| compound | symmetry | theory | remark | result |
|---|---|---|---|---|
| KLi3Mn4F12 | Im-3 | r²SCAN+U | - | energy above hull (E_hull) 39 meV atom⁻¹; D_calc 3.50 g/cm3 |
| monoclinic Ni₂AuCu | C2/m | HISS | doubtful | average DOS within approximately ±0.4 eV of the Fermi level 0.203 states/eV per atom |